crystal, space group, theory, formation energy from the elements [eV/atom]
MnSn, P4/nmm, r2SCAN, 0.10
CuIn2PS2, I-4m2, HSE06, -0.52
MgCoAs2O7, P21/c, r2SCAN+U, -1.79
intermetallic MgPd5Zn6, Immm, r2SCAN, -0.52
tantalum molybdenum silicide (Ta2MoSi), P42/mmc, r2SCAN, -0.36
intermetallic Sc4HfZrIn2, I4/mmm, PBEsol, -0.27
Mg2Zn3SSe4, R3m, r2SCAN, -1.12
calcium silver fluoride (CaAgF5), P-1, r2SCAN, -2.45
uranium ruthenium silicide (URu2Si2), I4/mmm, r2SCAN, -0.83
intermetallic LaMg9Pd3, C2/m, r2SCAN, -0.39
barium lanthanum selenide (BaLa3Se4), Cmmm, r2SCAN+rVV10, -2.27
TcIn26P26Se, F-43m, r2SCAN+rVV10, -0.32